MoS2, doped with 10^19.3 cm⁻³ Ta, grown at 600 °C with anion share 0.3 and 10^−3.5 bar of hydrogen, annealed at 425 °C
functional: VASP (PBEsol with hybrid band edges)
remark: hydrogen from H2 or its compound with the anion, whichever gives it the lower chemical potential
log10 of the holes per cm³: 18.00
acceptor level: 0.190 eV
log10 of the solubility per cm³: 20.48
supersaturation: -0.423 eV